Computed values

r2SCAN+rVV10 predicts that 6H-PbI₂ has a C11 of 26.4 GPa, a C12 of 10.6 GPa, a C13 of 9.4 GPa, a C33 of 19.5 GPa, a C44 of 6.4 GPa and a C14 of 1.1 GPa.
r2SCAN with HSE06 band edges predicts that a Va_O center in KBOF₂ (space group No. 14) (reduced coordinates (0.14, 0.24, 0.63), position 4e) (remark: further charges may be stable) has an E(+2/0) - E_VBM of 3.25 eV and an E_CBM - E(+2/0) of 4.86 eV.
HSE06 gives Ni₆Cu₂Sn₄BiSb (space group No. 1) (with the lattice vectors of Ni₆Au₂Sn₄BiSb) a calculated band gap of 0.00 eV.
r2SCAN predicts that a (110)-oriented BaSrCu₂O₄ surface (space group No. 38) (top layer BaSrCu₂O₄, then BaSrCu₂O₄) has an occupied surface-state energy relative to the VBM of 0.17 eV, an empty surface state depth below EC of 0.42 eV and an isotropic part of the surface stress tensor (positive for tension) of 1.2 N/m.
r2SCAN+rVV10 predicts that a (100)-oriented Ba₂Al₂S₅ surface (space group No. 15) (top layer S, then S and Ba) has an occupied surface-state energy relative to the VBM of 0.62 eV and an isotropic part of the surface stress tensor (positive for tension) of -0.1 N/m.
In experiments on BaCuSeF (P4/nmm), the band gap is 3.0 eV (P4/nmm, 298 K, bulk, undoped). GW (G0W0@HSE06) gives BaCuSeF (space group No. 129) a calculated Eg (direct) of 2.846 eV.
r2SCAN predicts that MgFe₆Ga₆ (space group No. 71) has a mean Bader charge on magnesium atoms of 1.63 e, a mean Bader charge on iron atoms of -0.08 e and a mean Bader charge on gallium atoms of -0.19 e.
PBEsol gives Ge substituting for As in Zr6FeAs2 (space group P31m) (1 in 6) an electronic density of states near the Fermi level (within about 0.4 eV) of 0.911 states/eV per atom.
r2SCAN+U predicts that Mg₆ZnMnO₈ (space group No. 123) has a C11 of 286 GPa, a C12 of 109 GPa, a C13 of 108 GPa, a C33 of 288 GPa, a C44 of 132 GPa and a C66 of 133 GPa.
r2SCAN gives TmMoO4F (space group P21/c) an EFG Vzz (Mo) of 5.80 ×10²¹ V/m², an asymmetry parameter of the electric field gradient at Mo of 0.76, a magnitude of e²qQ/h at the Mo site of 3.09 MHz, a highest zero-field quadrupole resonance frequency of the Mo nuclei of 0.849 MHz, an EFG Vzz (F) of -2.96 ×10²¹ V/m² and an asymmetry parameter of the electric field gradient at F of 0.70.
As measured, PbO (tetragonal, P4/nmm) has a band gap of 1.9 eV (indirect). r2SCAN gives PbO (space group Fmm2) an Eg (r2SCAN, no SOC) of 2.18 eV.
r2SCAN+rVV10 shifted to the HSE06 gap predicts that YbSnBr4 (space group P2/m) has a calculated blueshift of the absorption onset from the bandgap of 0.09 eV, a photon energy hν at the 10 per micron onset of direct absorption of 3.00 eV, an α_direct at λ = 589 nm of 0.00 per μm and a photovoltaic efficiency limit of a 0.5 μm film from direct optical transitions of 16.5 %.
r2SCAN predicts that BaZrIr (space group No. 129) has a reflection dip wavelength λ_dip of 630 nm and a reflectivity at the dip of 35 %.
r2SCAN+rVV10 gives K₂Th₂SnTe₆ (space group No. 12) a K 3p orbital occupancy per atom of 6.0, an occupied K 3p band centre relative to the VBM of -13.83 eV, a Th 6d orbital occupancy per atom of 2.4, a Th 5f orbital occupancy per atom of 0.6, an occupied Th 5f band centre relative to the VBM of -1.07 eV and a Sn 5s orbital occupancy per atom of 1.9.
HSE06 gives Rb₄CuCo₂O₇ (space group No. 2) a calculated band gap of 2.82 eV.
r2SCAN predicts that Ba₆Pd₂Ag (space group No. 162) has an intrinsic resistivity at 300 K of 46.8 uOhm cm.
r2SCAN gives NdZnPO (space group No. 166) an averaged Nd self-IFC of 187 N/m, an averaged Zn self-IFC of 90 N/m, an averaged P self-IFC of 147 N/m and an averaged O self-IFC of 142 N/m.
GW (G0W0@r2SCAN) gives Na4Be4AsP3 (space group I4mm) (at 3 GPa) a calculated Eg (direct) of 2.621 eV.
r2SCAN predicts that ZrCdGa2 (space group P4/mmm) (at 1.5 GPa) has a unit-cell edge length a of 4.233 Å, a lattice parameter c of 4.009 Å, a crystallographic density Dx of 7.930 g/cm³, a nearest-neighbor distance averaged over all atoms of 2.915 Å and a mean bond length between the Cd site and its 12 nearest neighbours of 2.941 Å.
r2SCAN predicts that LaCoIrP2 (space group I-4m2) has a ρλ product along the least favorable axis of 21.6 ×10⁻¹⁶ Ω m².
PBEsol gives a neutral Zn vacancy (next to 4 Cu, 2 Rh and 6 Zn) in RhCu2Zn5 (space group C2/m) (32-atom cell) an electronic density of states near the Fermi level (within about 0.4 eV) of 0.289 states/eV per atom.
r2SCAN+U gives Li₂MnF₄ (space group No. 59) a max. atomic moment of 4.08 μB, a μ0M of 0.00 T and a ferromagnetic stabilization energy relative to the lowest competing magnetic order of -11 meV per magnetic atom.
r2SCAN gives Y₃Cu₂Ag₄ (space group No. 12) a N_4d(EF) of Y in states/(eV·Y atom) of 1.19, a N_3d(EF) of Cu in states/(eV·Cu atom) of 0.081 and a N_4d(EF) of Ag in states/(eV·Ag atom) of 0.046.
r2SCAN+rVV10 gives V(110)/Ir₂Si(010) a work of separation of 6.25 J/m², a shortest nearest-neighbor distance across the interface of 2.42 Å and a work function difference (V minus Ir₂Si) of -0.456 eV.
HSE06 predicts that Cd2Sn2As2BiSb (space group C2) (+2.4% uniaxial strain along [100], other dimensions held) has a strain energy per atom of 4.082 meV atom⁻¹ and a tension-positive uniaxial stress of 1.675 GPa.
PBEsol predicts that a (130)-oriented SrTa₄C₄ surface (space group No. 87) has a vacuum work function of 3.62 eV.
r2SCAN with spin–orbit coupling gives holes in the valence band of SrAu₂F₁₂ (space group No. 115) a S (600 K, doping 1e+18 cm⁻³) of 780 uV/K, a S (600 K, doping 1e+19 cm⁻³) of 582 uV/K, a S (600 K, doping 1e+20 cm⁻³) of 384 uV/K and a S (600 K, doping 1e+21 cm⁻³) of 191 uV/K.
r2SCAN+rVV10 predicts that C₁₀H₁₄Cl₂MnN₂O₂ (space group No. 2) has an E above hull of 165 meV atom⁻¹, a cohesive energy per atom of 4.62 eV/atom and a crystallographic density Dx of 1.72 g/cm³.
r2SCAN predicts that Ti₄Ni₁₅Zn (space group No. 123) has a ρλ product along the least favorable axis of 94.6 ×10⁻¹⁶ Ω m² and a transport spin polarization of 3 %.
r2SCAN predicts that Ca₂LaIrO₆ (space group No. 14) has a bulk/shear modulus ratio of 2.52, a longitudinal sound velocity of 5.65 km/s, a shear sound velocity of 2.88 km/s, an average acoustic velocity of 3.22 km/s, a ΘD of 401 K and a κ_min of 1.1 W/mK.
r2SCAN with spin–orbit coupling gives C₁₄H₂₄LiP (space group No. 2) a hole-band spin splitting of 0.00 meV, a spin-splitting coefficient αVB of 0.00 eV Å, a conduction-band spin splitting Δc of 0.00 meV and a conduction-band spin-splitting constant α of 0.00 eV Å.
r2SCAN predicts that LaRu2AsN (space group Cmcm) has an average interband dielectric loss factor ε″ over the 800–2500 nm band of 36.